First-principles data

Q: What does r²SCAN shifted to the HSE06 gap with spin–orbit coupling give for Rb3I2Cl [P-3m1]?
A: The photon energy at which the direct absorption coefficient reaches 1 μm⁻¹ is 4.72 eV, the theoretical absorption onset relative to the band gap is 0.13 eV, the photon energy at which the direct absorption coefficient reaches 10 μm⁻¹ is 5.75 eV, the linear absorption coefficient (direct transitions, 589 nm) is 0.00 per μm and the ideal solar conversion efficiency of a 0.5 micron thick PV cell without phonon-assisted absorption is 0.0 %.

Task: estimate the r²SCAN+U shifted to the HSE06 gap result for KCeMgBr$_6$ [P-31c, no. 163].
Answer: photon energy at which the direct absorption coefficient reaches 1 μm⁻¹ 6.15 eV, theoretical absorption onset relative to the band gap 1.34 eV, photon energy at which the direct absorption coefficient reaches 10 μm⁻¹ 7.12 eV, linear absorption coefficient (direct transitions, 589 nm) 0.00 per μm and ideal solar conversion efficiency of a 0.5 micron thick PV cell without phonon-assisted absorption 0.0 %

Q: What does r²SCAN shifted to the HSE06 gap give for RhF$_3$ [R-3c, no. 167]?
A: The photon energy at which the direct absorption coefficient reaches 1 μm⁻¹ is 3.30 eV, the theoretical absorption onset relative to the band gap is 0.15 eV, the photon energy at which the direct absorption coefficient reaches 10 μm⁻¹ is 3.40 eV, the linear absorption coefficient (direct transitions, 589 nm) is 0.00 per μm and the ideal solar conversion efficiency of a 0.5 micron thick PV cell without phonon-assisted absorption is 2.2 %.

Task: estimate the r²SCAN+rVV10 shifted to the HSE06 gap result for C$_9$H$_7$IN$_2$O [P-1, no. 2].
Answer: photon energy at which the direct absorption coefficient reaches 1 μm⁻¹ 3.81 eV, theoretical absorption onset relative to the band gap 0.08 eV, photon energy at which the direct absorption coefficient reaches 10 μm⁻¹ 3.84 eV, linear absorption coefficient (direct transitions, 589 nm) 0.00 per μm and ideal solar conversion efficiency of a 0.5 micron thick PV cell without phonon-assisted absorption 0.2 %

Q: What does r²SCAN+rVV10 shifted to the HSE06 gap give for C$_{26}$H$_{24}$CoN$_2$O$_{12}$ [P-1, no. 2]?
A: The photon energy at which the direct absorption coefficient reaches 1 μm⁻¹ is 3.64 eV, the theoretical absorption onset relative to the band gap is 0.17 eV, the photon energy at which the direct absorption coefficient reaches 10 μm⁻¹ is 5.20 eV, the linear absorption coefficient (direct transitions, 589 nm) is 0.00 per μm and the ideal solar conversion efficiency of a 0.5 micron thick PV cell without phonon-assisted absorption is 0.8 %.

Q: What does r²SCAN shifted to the HSE06 gap give for KSF5 [Cc]?
A: The photon energy at which the direct absorption coefficient reaches 1 μm⁻¹ is 7.32 eV, the theoretical absorption onset relative to the band gap is 0.08 eV, the photon energy at which the direct absorption coefficient reaches 10 μm⁻¹ is 7.33 eV, the linear absorption coefficient (direct transitions, 589 nm) is 0.00 per μm and the ideal solar conversion efficiency of a 0.5 micron thick PV cell without phonon-assisted absorption is 0.0 %.

Q: What does r²SCAN+U+rVV10 shifted to the HSE06 gap give for (NH$_4$)$_2$MnF$_6$ [P6$_3$mc, no. 186]?
A: The photon energy at which the direct absorption coefficient reaches 1 μm⁻¹ is 5.74 eV, the theoretical absorption onset relative to the band gap is 0.04 eV, the photon energy at which the direct absorption coefficient reaches 10 μm⁻¹ is 6.50 eV, the linear absorption coefficient (direct transitions, 589 nm) is 0.00 per μm and the ideal solar conversion efficiency of a 0.5 micron thick PV cell without phonon-assisted absorption is 0.0 %.

Q: What does r²SCAN+rVV10 shifted to the HSE06 gap give for CsGaBr$_3$ [P2$_1$/c, no. 14]?
A: The photon energy at which the direct absorption coefficient reaches 1 μm⁻¹ is 4.31 eV, the theoretical absorption onset relative to the band gap is 0.01 eV, the photon energy at which the direct absorption coefficient reaches 10 μm⁻¹ is 4.34 eV, the linear absorption coefficient (direct transitions, 589 nm) is 0.00 per μm and the ideal solar conversion efficiency of a 0.5 micron thick PV cell without phonon-assisted absorption is 0.0 %.

Q: What does r²SCAN shifted to the HSE06 gap give for RbUO$_3$F [P2$_1$/m, no. 11]?
A: The photon energy at which the direct absorption coefficient reaches 1 μm⁻¹ is 3.90 eV, the theoretical absorption onset relative to the band gap is 0.02 eV, the photon energy at which the direct absorption coefficient reaches 10 μm⁻¹ is 4.11 eV, the linear absorption coefficient (direct transitions, 589 nm) is 0.00 per μm and the ideal solar conversion efficiency of a 0.5 micron thick PV cell without phonon-assisted absorption is 0.1 %.

Q: What does r²SCAN+U shifted to the HSE06 gap give for Sr$_6$BiFe(BO$_3$)$_6$ [R-3, no. 148]?
A: The photon energy at which the direct absorption coefficient reaches 1 μm⁻¹ is 3.70 eV, the theoretical absorption onset relative to the band gap is 0.43 eV, the photon energy at which the direct absorption coefficient reaches 10 μm⁻¹ is 4.69 eV, the linear absorption coefficient (direct transitions, 589 nm) is 0.00 per μm and the ideal solar conversion efficiency of a 0.5 micron thick PV cell without phonon-assisted absorption is 0.7 %.

Task: estimate the r²SCAN+rVV10 shifted to the HSE06 gap result for CsCaPmCl$_6$ [P-31c, no. 163] (remark: 4f levels left out).
Answer: photon energy at which the direct absorption coefficient reaches 1 μm⁻¹ 6.77 eV, theoretical absorption onset relative to the band gap 0.03 eV, photon energy at which the direct absorption coefficient reaches 10 μm⁻¹ 6.83 eV, linear absorption coefficient (direct transitions, 589 nm) 0.00 per μm and ideal solar conversion efficiency of a 0.5 micron thick PV cell without phonon-assisted absorption 0.0 %

Task: estimate the r²SCAN+U+rVV10 shifted to the HSE06 gap result for FeRu$_2$(CO)$_6$Cl$_6$·8H$_2$O [P-1, no. 2].
Answer: photon energy at which the direct absorption coefficient reaches 1 μm⁻¹ 4.45 eV, theoretical absorption onset relative to the band gap 1.68 eV, photon energy at which the direct absorption coefficient reaches 10 μm⁻¹ 4.60 eV, linear absorption coefficient (direct transitions, 589 nm) 0.00 per μm and ideal solar conversion efficiency of a 0.5 micron thick PV cell without phonon-assisted absorption 0.3 %

Q: What does r²SCAN shifted to the HSE06 gap give for Th2PuO6 [P-3m1]?
A: The photon energy at which the direct absorption coefficient reaches 1 μm⁻¹ is 3.30 eV, the theoretical absorption onset relative to the band gap is 0.26 eV, the photon energy at which the direct absorption coefficient reaches 10 μm⁻¹ is 3.75 eV, the linear absorption coefficient (direct transitions, 589 nm) is 0.00 per μm and the ideal solar conversion efficiency of a 0.5 micron thick PV cell without phonon-assisted absorption is 1.3 %.

Task: estimate the r²SCAN shifted to the HSE06 gap result for Hg$_2$MoO$_3$(SeO$_3$) [Pbcm, no. 57].
Answer: photon energy at which the direct absorption coefficient reaches 1 μm⁻¹ 3.16 eV, theoretical absorption onset relative to the band gap 0.09 eV, photon energy at which the direct absorption coefficient reaches 10 μm⁻¹ 3.22 eV, linear absorption coefficient (direct transitions, 589 nm) 0.00 per μm and ideal solar conversion efficiency of a 0.5 micron thick PV cell without phonon-assisted absorption 3.0 %

Task: estimate the r²SCAN shifted to the HSE06 gap result for SrCu2CdF8 [I-4].
Answer: photon energy at which the direct absorption coefficient reaches 1 μm⁻¹ 5.08 eV, theoretical absorption onset relative to the band gap 0.12 eV, photon energy at which the direct absorption coefficient reaches 10 μm⁻¹ 5.23 eV, linear absorption coefficient (direct transitions, 589 nm) 0.00 per μm and ideal solar conversion efficiency of a 0.5 micron thick PV cell without phonon-assisted absorption 0.0 %

Task: estimate the r²SCAN+rVV10 shifted to the HSE06 gap result for C26H22N6 [P-1].
Answer: photon energy at which the direct absorption coefficient reaches 1 μm⁻¹ 3.05 eV, theoretical absorption onset relative to the band gap 0.11 eV, photon energy at which the direct absorption coefficient reaches 10 μm⁻¹ 3.09 eV, linear absorption coefficient (direct transitions, 589 nm) 0.00 per μm and ideal solar conversion efficiency of a 0.5 micron thick PV cell without phonon-assisted absorption 3.3 %

Q: What does r²SCAN+rVV10 shifted to the HSE06 gap give for K2CuMgBr5 [Cmc21]?
A: The photon energy at which the direct absorption coefficient reaches 1 μm⁻¹ is 3.80 eV, the theoretical absorption onset relative to the band gap is 0.33 eV, the photon energy at which the direct absorption coefficient reaches 10 μm⁻¹ is 6.15 eV, the linear absorption coefficient (direct transitions, 589 nm) is 0.00 per μm and the ideal solar conversion efficiency of a 0.5 micron thick PV cell without phonon-assisted absorption is 0.6 %.

Q: What does r²SCAN+rVV10 shifted to the HSE06 gap give for Rb$_3$Ca$_2$MgCl$_9$ [P-3m1, no. 164]?
A: The photon energy at which the direct absorption coefficient reaches 1 μm⁻¹ is 6.87 eV, the theoretical absorption onset relative to the band gap is 0.36 eV, the photon energy at which the direct absorption coefficient reaches 10 μm⁻¹ is 7.38 eV, the linear absorption coefficient (direct transitions, 589 nm) is 0.00 per μm and the ideal solar conversion efficiency of a 0.5 micron thick PV cell without phonon-assisted absorption is 0.0 %.

Task: estimate the r²SCAN shifted to the HSE06 gap result for SrZnO$_2$ [P3$_1$21, no. 152].
Answer: photon energy at which the direct absorption coefficient reaches 1 μm⁻¹ 3.88 eV, theoretical absorption onset relative to the band gap 0.02 eV, photon energy at which the direct absorption coefficient reaches 10 μm⁻¹ 4.56 eV, linear absorption coefficient (direct transitions, 589 nm) 0.00 per μm and ideal solar conversion efficiency of a 0.5 micron thick PV cell without phonon-assisted absorption 0.1 %

Task: estimate the r²SCAN+rVV10 shifted to the HSE06 gap result for CsAlP2Se4S3 [C2].
Answer: photon energy at which the direct absorption coefficient reaches 1 μm⁻¹ 3.13 eV, theoretical absorption onset relative to the band gap 0.14 eV, photon energy at which the direct absorption coefficient reaches 10 μm⁻¹ 3.33 eV, linear absorption coefficient (direct transitions, 589 nm) 0.00 per μm and ideal solar conversion efficiency of a 0.5 micron thick PV cell without phonon-assisted absorption 3.6 %

Q: What does r²SCAN+rVV10 shifted to the HSE06 gap give for PbMgSn2Cl8 [P2/m]?
A: The photon energy at which the direct absorption coefficient reaches 1 μm⁻¹ is 3.88 eV, the theoretical absorption onset relative to the band gap is 0.23 eV, the photon energy at which the direct absorption coefficient reaches 10 μm⁻¹ is 4.05 eV, the linear absorption coefficient (direct transitions, 589 nm) is 0.00 per μm and the ideal solar conversion efficiency of a 0.5 micron thick PV cell without phonon-assisted absorption is 0.2 %.

Q: What does r²SCAN+rVV10 shifted to the HSE06 gap give for Cl6CsLiPa [No. 163]?
A: The photon energy at which the direct absorption coefficient reaches 1 μm⁻¹ is 4.87 eV, the theoretical absorption onset relative to the band gap is 1.40 eV, the photon energy at which the direct absorption coefficient reaches 10 μm⁻¹ is 6.71 eV, the linear absorption coefficient (direct transitions, 589 nm) is 0.00 per μm and the ideal solar conversion efficiency of a 0.5 micron thick PV cell without phonon-assisted absorption is 0.2 %.

Task: estimate the r²SCAN+U shifted to the HSE06 gap result for orthorhombic NH$_4$MnF$_3$ perovskite.
Answer: photon energy at which the direct absorption coefficient reaches 1 μm⁻¹ 6.73 eV, theoretical absorption onset relative to the band gap 1.36 eV, photon energy at which the direct absorption coefficient reaches 10 μm⁻¹ 7.91 eV, linear absorption coefficient (direct transitions, 589 nm) 0.00 per μm and ideal solar conversion efficiency of a 0.5 micron thick PV cell without phonon-assisted absorption 0.0 %

Task: estimate the r²SCAN shifted to the HSE06 gap result for double perovskite Sr$_2$CaWO$_6$ [P2$_1$/c, no. 14].
Answer: photon energy at which the direct absorption coefficient reaches 1 μm⁻¹ 4.91 eV, theoretical absorption onset relative to the band gap 0.26 eV, photon energy at which the direct absorption coefficient reaches 10 μm⁻¹ 5.09 eV, linear absorption coefficient (direct transitions, 589 nm) 0.00 per μm and ideal solar conversion efficiency of a 0.5 micron thick PV cell without phonon-assisted absorption 0.0 %

Q: What does r²SCAN+rVV10 shifted to the HSE06 gap give for C$_{16}$H$_{16}$CdN$_6$O$_8$ [P-1, no. 2]?
A: The photon energy at which the direct absorption coefficient reaches 1 μm⁻¹ is 4.33 eV, the theoretical absorption onset relative to the band gap is 0.04 eV, the linear absorption coefficient (direct transitions, 589 nm) is 0.00 per μm and the ideal solar conversion efficiency of a 0.5 micron thick PV cell without phonon-assisted absorption is 0.0 %.

Task: estimate the r²SCAN shifted to the HSE06 gap result for BaY2Si2S8 [Cc].
Answer: photon energy at which the direct absorption coefficient reaches 1 μm⁻¹ 3.87 eV, theoretical absorption onset relative to the band gap 0.03 eV, photon energy at which the direct absorption coefficient reaches 10 μm⁻¹ 4.29 eV, linear absorption coefficient (direct transitions, 589 nm) 0.00 per μm and ideal solar conversion efficiency of a 0.5 micron thick PV cell without phonon-assisted absorption 0.1 %

Q: What does r²SCAN shifted to the HSE06 gap give for La$_6$PuO$_{12}$ [R-3, no. 148]?
A: The photon energy at which the direct absorption coefficient reaches 1 μm⁻¹ is 3.57 eV, the theoretical absorption onset relative to the band gap is 0.82 eV, the photon energy at which the direct absorption coefficient reaches 10 μm⁻¹ is 4.24 eV, the linear absorption coefficient (direct transitions, 589 nm) is 0.00 per μm and the ideal solar conversion efficiency of a 0.5 micron thick PV cell without phonon-assisted absorption is 1.9 %.

Task: estimate the r²SCAN+rVV10 shifted to the HSE06 gap result for BaMgGeS$_4$ [Fdd2, no. 43].
Answer: photon energy at which the direct absorption coefficient reaches 1 μm⁻¹ 4.24 eV, theoretical absorption onset relative to the band gap 0.36 eV, photon energy at which the direct absorption coefficient reaches 10 μm⁻¹ 4.61 eV, linear absorption coefficient (direct transitions, 589 nm) 0.00 per μm and ideal solar conversion efficiency of a 0.5 micron thick PV cell without phonon-assisted absorption 0.0 %

Q: What does r²SCAN shifted to the HSE06 gap give for BaY$_3$F$_{11}$ [P-1, no. 2]?
A: The photon energy at which the direct absorption coefficient reaches 1 μm⁻¹ is 9.57 eV, the theoretical absorption onset relative to the band gap is 0.08 eV, the photon energy at which the direct absorption coefficient reaches 10 μm⁻¹ is 10.25 eV, the linear absorption coefficient (direct transitions, 589 nm) is 0.00 per μm and the ideal solar conversion efficiency of a 0.5 micron thick PV cell without phonon-assisted absorption is 0.0 %.

Q: What does r²SCAN shifted to the HSE06 gap give for GdYO$_3$ [Pnma, no. 62]?
A: The photon energy at which the direct absorption coefficient reaches 1 μm⁻¹ is 5.96 eV, the theoretical absorption onset relative to the band gap is 0.25 eV, the photon energy at which the direct absorption coefficient reaches 10 μm⁻¹ is 6.28 eV, the linear absorption coefficient (direct transitions, 589 nm) is 0.00 per μm and the ideal solar conversion efficiency of a 0.5 micron thick PV cell without phonon-assisted absorption is 0.0 %.

Task: estimate the r²SCAN shifted to the HSE06 gap result for Sm2Hf2O5S2 [I4/mmm] (remark: 4f levels left out).
Answer: photon energy at which the direct absorption coefficient reaches 1 μm⁻¹ 3.77 eV, theoretical absorption onset relative to the band gap 0.37 eV, photon energy at which the direct absorption coefficient reaches 10 μm⁻¹ 4.95 eV, linear absorption coefficient (direct transitions, 589 nm) 0.00 per μm and ideal solar conversion efficiency of a 0.5 micron thick PV cell without phonon-assisted absorption 0.3 %

Task: estimate the r²SCAN+rVV10 shifted to the HSE06 gap result for LaHIBr [R3m, no. 160].
Answer: photon energy at which the direct absorption coefficient reaches 1 μm⁻¹ 4.40 eV, theoretical absorption onset relative to the band gap 0.08 eV, photon energy at which the direct absorption coefficient reaches 10 μm⁻¹ 4.70 eV, linear absorption coefficient (direct transitions, 589 nm) 0.00 per μm and ideal solar conversion efficiency of a 0.5 micron thick PV cell without phonon-assisted absorption 0.0 %